Within vdW-DF2, In₃Ga₃Sb₂As₄ (space group P3m1, trigonal) is found to have a cell volume V of 381.5 Å³ and a number of formula units Z of 1.
Within PET-MAD-S 1.6 (machine-learned potential), GeO₂ (space group P6₃/mmc, hexagonal) is found to have a cell volume V of 247.5 Å³ and a number of formula units Z of 4.